We ran r2SCAN on V₃Cr₅Ag₂ (space group P4/mmm, #123) and found that its net moment per formula unit is 3.19 μB.

We ran PBEsol on Fe₈PtNi₃ (space group P-3m1, #164) (remark: another spin order may be lower) and found that its total spin moment is 22.93 μB per formula unit.

We ran r2SCAN on ZrTaBC (space group Cmcm, #63) and found that its magnetic moment is 0.00 μB/formula unit.

We ran r2SCAN+rVV10 on Sc₂Sn₃N₄ (space group P3m1, #156) and found that its total spin moment is 0.00 μB/formula unit.

When Lu2Co17 (space group R-3m) is calculated with r2SCAN, the total spin moment per formula unit is 28.7 μB.

We ran HSE06 on RbZn₂AsTe (space group I4mm, #107) and found that its net magnetic moment is 0.00 μB per formula unit.

When Rb2MnO3 (space group Cmce) is calculated with PBE+U (remark: another spin order may be lower), the total spin moment is 3.0 μB per formula unit.

When Hf3VO8 (space group Pmmm) is calculated with vdW-DF-cx (remark: another spin order may be lower), the magnetic moment is 1.00 μB/formula unit.

When Cd3Zn17O20 (space group Pm) is calculated with HSE06, the net magnetic moment is 0.00 μB/formula unit.

We ran r2SCAN on TcRu (space group P-6m2, #187) and found that its magnetic moment per formula unit is 0.00 μB.

We ran r2SCAN+rVV10 on AgInSnSe₄ (space group Imma, #74) and found that its total spin moment is 0.00 μB/formula unit.

We ran r2SCAN+D3(BJ) on HfTiVS₄Te₂ (space group Cm, #8) (remark: another spin order may be lower) and found that its magnetic moment is 2.02 μB per formula unit.

When BaCa₂H₅F (space group P321, #150) is calculated with r2SCAN, the total spin moment is 0.00 μB/formula unit.

We ran r2SCAN+U+rVV10 on SnVF₄ (space group P2₁/c, #14) (remark: the magnetic order is undecided) and found that its magnetic moment is 2.06 μB per formula unit.

We ran r2SCANh on Ag₁₆Cu₈AsP₇S₃₂ (space group I-4, #82) and found that its magnetic moment per formula unit is 0.00 μB.

We ran r2SCAN on Mg₃MnRh₄ (space group Im-3m, #229) and found that its net magnetic moment is 0.00 μB/formula unit.

We ran r2SCAN on Co₂AuIn₂ (space group P3m1, #156) (remark: another spin order may be lower) and found that its magnetic moment is 2.90 μB per formula unit.

We ran r2SCAN+U+rVV10 on KVWCl₆ (space group R3, #146) and found that its total spin moment is 0.00 μB/formula unit.

When CsAu₉Ga₁₆ (space group P4/mmm, #123) is calculated with r2SCAN+rVV10, the total magnetic moment per formula unit is 0.00 μB.

When Sr₂NpHfS₆ (space group P2₁/c, #14) is calculated with r2SCAN, the net magnetic moment is 0.00 μB per formula unit.

When alpha-germanium(IV) nitride is calculated with r2SCAN, the net magnetic moment is 0.00 μB/formula unit.

When Ca4Al2Mn2O11 (space group P4/mmm) is calculated with r2SCAN (remark: not the ground state), the magnetic moment per formula unit is 6.01 μB.

We ran r2SCAN on Mg₅Nb₄O₁₅ (space group P-3c1, #165) and found that its net moment m per formula unit is 0.00 μB.

When Rb₆BaHfNb₆O₂₁ (space group R3, #146) is calculated with r2SCAN, the magnetic moment per formula unit is 0.00 μB.

We ran r2SCAN on CsCl-type LuIr and found that its magnetic moment per formula unit is 0.00 μB.

When BaPd (space group Cmcm) is calculated with r2SCAN, the total magnetic moment is 0.00 μB/formula unit.

We ran r2SCAN+rVV10 on RbCuVN₂ (space group P-4m2, #115) (remark: another spin order may be lower) and found that its net magnetic moment is 1.00 μB per formula unit.

We ran HSE06 on Li₅Cu(PO₄)₂ (space group Pm, #6) and found that its total magnetic moment is 0.00 μB per formula unit.

When SnB₂VO₆ (space group R-3, #148) is calculated with LDA+U (remark: other calculations of this phase find no net moment), the net magnetic moment is 1.0 μB per formula unit.

We ran vdW-DF-cx on boron nitride (space group R3m, #160) and found that its net magnetic moment is 0.00 μB per formula unit.

We ran r2SCANh on Lu₂MgHfO₆ (space group P2₁/c, #14) and found that its net moment is 0.00 μB/formula unit.

We ran r2SCAN+rVV10 on LaMg₄Ag₂ (space group P4₂/mnm, #136) and found that its total magnetic moment is 0.00 μB per formula unit.